* Ca2Pt3O8 (space group R-3m), O vacancy, site 6c at 0 0 0.1: r²SCAN with HSE06 band edges (remark: further charges may be stable) (0/1-) defect level above the top of the valence band 1.63 eV, (0/1-) defect level below the bottom of the conduction band 1.28 eV, (1-/2-) defect level above the top of the valence band 2.05 eV, (1-/2-) defect level below the bottom of the conduction band 0.87 eV
* CuScSe2 (space group C2/m), (100) surface: r²SCAN+rVV10 surface energy per unit area 0.48 J/m^2
* SmCrO3 (space group Pnma): r²SCAN+U shifted to the HSE06 gap (remark: 4f levels left out) absorption threshold for vertical transitions at α = 1 μm⁻¹ 4.68 eV, theoretical E$_{onset}$ − E$_{g}$ 0.28 eV, absorption threshold for vertical transitions at α = 10 μm⁻¹ 5.26 eV, optical absorption coefficient for vertical transitions at a wavelength of 589 nm 0.00 per μm, theoretical maximum power conversion efficiency of a 0.5 μm thick solar cell from direct absorption 0.0 %
* ScNi$_{4}$S$_{2}$ (211) surface (space group P4$_{2}$/mnm), ISPIN = 1: r2SCAN workfunction 4.38 eV